Simulation summary

| crystal | space group | case | method | E_vac − EF [eV] |
|---|---|---|---|---|
| AuBi2Y(100) surface | P4/nmm | 9.2 Å thick layer | HSEsol | 3.96 |
| BaNi4O8(01-15) surface | R-3m | terminated by 2 O, with 2 Ni beneath | r2SCAN | 5.83 |
| Fe5Ge2 | C2/m | (31-1) surface | r2SCAN | 4.58 |
| Au6Ag5Sn | - | (010) film, about 9 Å thick ({11-20} on the underlying hexagonal axes), with Pd for the outermost Ag | LDA | 5.28 |
| B2Ta3W4(170) surface | Cmmm | - | r2SCAN | 4.97 |
| CaGa4(001) surface | C2/m | Ca-terminated, with Ga beneath | r2SCAN | 2.60 |
| Al8Fe4Zr(101) surface | I4/mmm | ZrFe2Al2-terminated, with Al beneath | r2SCAN | 4.25 |
| BaSn4(150) surface | Cmcm | - | r2SCAN | 3.36 |